Q: What does r2SCAN give for the cubic niobium chromium nitride Nb3Cr3N(110) surface [No. 227] (Cr termination above Nb2Cr3N)?
A: The electron work function is 3.59 eV.